Calculated properties

La2Ir4ZnGe3 (P-4m2) by DFT (r2SCAN) -> states at the Fermi level per eV per atom of its element (La 5d) 0.83, states at the Fermi level per eV per atom of its element (La 4f) 0.11, states at the Fermi level per eV per atom of its element (Ir 5d) 0.48, states at the Fermi level per eV per atom of its element (Zn 3d) 0.019, states at the Fermi level per eV per atom of its element (Ge 4s) 0.048, states at the Fermi level per eV per atom of its element (Ge 4p) 0.49
Y4ScAl5 (P4/mmm) by DFT (r2SCAN) -> states at the Fermi level per eV per atom of its element (Y 4d) 0.42, states at the Fermi level per eV per atom of its element (Sc 3d) 0.54, states at the Fermi level per eV per atom of its element (Al 3p) 0.13
Ca2Mg2Pd15 (R-3m) by DFT (r2SCAN) -> states at the Fermi level per eV per atom of its element (Ca 3d) 0.13, states at the Fermi level per eV per atom of its element (Pd 4d) 1.02
Sc3RuPt2 (P4/mmm) by DFT (r2SCAN) -> states at the Fermi level per eV per atom of its element (Sc 3d) 0.27, states at the Fermi level per eV per atom of its element (Ru 4d) 0.19, states at the Fermi level per eV per atom of its element (Pt 5d) 0.16